Simulation summary

Task: estimate the r²SCAN+rVV10 result for amorphous Al2SiO5 (remark: a learned potential made the glass).
Answer: mass density (ρ) 2.97 g/cm³

Task: estimate the r²SCAN+rVV10 result for Au2SnSe3 (space group Cc, No. 9).
Answer: calculated density 7.96 g/cm³, ΔE vs. competing phases 122 meV per atom and cohesive energy 3.33 eV per atom

Task: estimate the r2SCAN result for Ga4SnSb2Se (space group I-4, No. 82).
Answer: calculated density 5.35 g/cm³, ΔE vs. competing phases 56 meV per atom and cohesive energy 3.01 eV per atom

Task: estimate the r²SCAN+rVV10 result for CoNSe (space group C2/m).
Answer: calculated density 4.28 g/cm³

Q: What does HSE06 give for BaPbTi2O6 (space group P4mm, No. 99) (1/1 superlattice)?
A: The calculated density is 7.030 g/cm³, the average nearest-neighbor distance ⟨d_NN⟩ is 2.043 Å, the unit cell dimension a is 3.921 Å, the c-axis lattice parameter is 8.240 Å, the mean nearest-neighbour (NN) distance of lead for a coordination number of 8 is 2.708 Å and the mean nearest-neighbour (NN) distance of barium for a coordination number of 8 is 2.760 Å.

Task: estimate the r2SCAN result for Ni2ZrS4 (space group Cm, No. 8).
Answer: calculated density 4.57 g/cm³, ΔE vs. competing phases 73 meV per atom and cohesive energy 4.79 eV per atom

Task: estimate the r2SCAN result for AlSiCN (space group Pmn21).
Answer: calculated density 3.24 g/cm³, ΔE vs. competing phases 26 meV per atom and cohesive energy 6.10 eV per atom

Task: estimate the r²SCAN+rVV10 result for amorphous La/Al-doped Y2O3 (8 cation % La and 6 cation % Al) (remark: a learned potential made the glass).
Answer: mass density (ρ) 5.167 g/cm³, Young's modulus (Y) 115.349 GPa, average cation coordination number 6.030, average bond length 2.278 Å and formation energy per atom -3.766 eV per atom

Task: estimate the r2SCAN result for TiGeSi (space group Cmcm, No. 63).
Answer: calculated density 5.43 g/cm³, ΔE vs. competing phases 56 meV per atom, cohesive energy 4.89 eV per atom and density of states at the Fermi level 0.23 per eV per atom

Q: What does r²SCAN+rVV10 give for amorphous hafnium titanium silicon yttrium oxide (Hf0.37Ti0.29Si0.17Y0.17O1.915) (remark: a learned potential made the glass)?
A: The mass density (ρ) is 6.085 g/cm³, the Young's modulus (Y) is 127.070 GPa, the average cation coordination number is 5.861, the average bond length is 2.049 Å and the formation energy per atom is -3.507 eV per atom.

Task: estimate the r2SCAN result for Ag4HgGe2S7 (space group Cc, No. 9).
Answer: calculated density 5.24 g/cm³, ΔE vs. competing phases 3 meV per atom and cohesive energy 3.18 eV per atom
Experiment gives Ag4HgGe2S7 (Cc) a density of 5.321 g/cm³ (monoclinic, X-ray density).

Task: estimate the r2SCAN result for Pt2AuZn (space group P4/mmm).
Answer: calculated density 17.65 g/cm³, average nearest-neighbor distance ⟨d_NN⟩ 2.778 Å, unit cell dimension a 3.979 Å, c-axis lattice parameter 3.879 Å and mean nearest-neighbour (NN) distance of platinum for a coordination number of 12 2.790 Å

Q: What does r2SCAN give for In (space group P63/mmc)?
A: The calculated density is 7.25 g/cm³, the ΔE vs. competing phases is 4 meV per atom, the cohesive energy is 2.39 eV per atom and the density of states at the Fermi level is 0.39 per eV per atom.
As measured, In (A6, I4/mmm) has a density of 7.31 g/cm³ (298 K). As measured, In (I4/mmm) has a cohesive energy of 243.3 kJ/mol (enthalpy of atomization at 298 K).

Task: estimate the r2SCAN result for KMo2O4 (space group P-1, No. 2).
Answer: calculated density 5.18 g/cm³ and cohesive energy 5.43 eV per atom

Task: estimate the r²SCAN+rVV10 result for Pd5As3 (space group C2/c, No. 15).
Answer: calculated density 9.67 g/cm³, cohesive energy 4.22 eV per atom and density of states at the Fermi level 0.45 per eV per atom

Task: estimate the r²SCAN+rVV10 result for Th5CoSb3 (space group P63/mcm, No. 193).
Answer: calculated density 10.61 g/cm³, ΔE vs. competing phases -9 meV per atom, cohesive energy 5.80 eV per atom and density of states at the Fermi level 0.75 per eV per atom

Q: What does r2SCAN give for Tc3Al5B (space group Cmcm, No. 63)?
A: The calculated density is 6.15 g/cm³, the ΔE vs. competing phases is 55 meV per atom, the cohesive energy is 5.23 eV per atom and the density of states at the Fermi level is 0.44 per eV per atom.

Q: What does r2SCAN give for Rb2NiSe3 (space group P21/m, No. 11) (without spin polarization)?
A: The calculated density is 4.49 g/cm³, the cohesive energy is 2.90 eV per atom and the density of states at the Fermi level is 0.345 per eV per atom.

Task: estimate the r²SCAN+U result for FeO3 (space group C2/m, No. 12).
Answer: calculated density 4.06 g/cm³ and ΔE vs. competing phases 440 meV per atom

Task: estimate the r2SCAN result for MnRhAs (space group Pnma).
Answer: calculated density 8.55 g/cm³

Q: What does r²SCAN+rVV10 give for Au2(O2)F6 (space group P-1)?
A: The calculated density is 6.43 g/cm³, the ΔE vs. competing phases is -5 meV per atom and the cohesive energy is 2.81 eV per atom.

Task: estimate the r2SCAN result for CuMgGe3N5 (space group P21, No. 4).
Answer: calculated density 5.48 g/cm³, ΔE vs. competing phases 68 meV per atom and cohesive energy 4.42 eV per atom

Task: estimate the r2SCAN result for Ta4Pt4SiGe3 (space group Cm, No. 8).
Answer: calculated density 15.15 g/cm³, average nearest-neighbor distance ⟨d_NN⟩ 2.544 Å, unit cell dimension a 8.464 Å, cell length b 7.031 Å, c-axis lattice parameter 7.097 Å and cell angle beta (conventional cell) 114.7 deg

Task: estimate the r2SCAN result for NiHfN2 (space group I41/amd) (remark: not the ground state; doubtful).
Answer: calculated density 10.67 g/cm³, average nearest-neighbor distance ⟨d_NN⟩ 2.106 Å, unit cell dimension a 4.413 Å, c-axis lattice parameter 8.478 Å and average distance from the Ni site to its 6 nearest neighbors 2.169 Å

Q: What does r2SCAN give for CaSc2Si2 (space group P4/mbm)?
A: The calculated density is 2.86 g/cm³, the ΔE vs. competing phases is 98 meV per atom, the cohesive energy is 4.54 eV per atom and the density of states at the Fermi level is 0.35 per eV per atom.

Task: estimate the r2SCAN result for Ge7C (space group P-43m).
Answer: calculated density 5.461 g/cm³, average nearest-neighbor distance ⟨d_NN⟩ 2.232 Å, unit cell dimension a 5.409 Å and average distance from the C site to its 4 nearest neighbors 2.115 Å

Q: What does r2SCAN give for TlMgScI2Br4 (space group C2, No. 5)?
A: The calculated density is 4.384 g/cm³, the average nearest-neighbor distance ⟨d_NN⟩ is 2.784 Å, the unit cell dimension a is 7.206 Å, the cell length b is 12.04 Å, the c-axis lattice parameter is 7.412 Å and the cell angle beta (conventional cell) is 93.84 deg.

Q: What does r2SCAN give for FeRhPd6 (space group Fm-3m)?
A: The calculated density is 11.35 g/cm³, the ΔE vs. competing phases is 64 meV per atom, the cohesive energy is 4.38 eV per atom and the density of states at the Fermi level is 0.90 per eV per atom.

Task: estimate the a learned potential result for amorphous SiTaTiON (16.1 at.% Si, 14.1 at.% Ta, 1.9 at.% Ti, 61.1 at.% O and 6.8 at.% N).
Answer: mass density (ρ) 4.481 g/cm³, number density n 64.668 atoms/nm³ and average cation coordination number 4.548

Task: estimate the r2SCAN result for Hf3Nb4C5 (space group P-1, No. 2).
Answer: calculated density 9.86 g/cm³, ΔE vs. competing phases 61 meV per atom, cohesive energy 7.68 eV per atom and density of states at the Fermi level 0.38 per eV per atom

Q: What does r2SCAN give for Nb6PtAu (space group Pm-3, No. 200)?
A: The calculated density is 11.25 g/cm³, the ΔE vs. competing phases is 12 meV per atom, the cohesive energy is 6.26 eV per atom and the density of states at the Fermi level is 1.25 per eV per atom.

Task: estimate the r2SCAN result for Ti3Be7Si2 (space group C2/m, No. 12).
Answer: calculated density 3.39 g/cm³, cohesive energy 4.54 eV per atom and density of states at the Fermi level 0.213 per eV per atom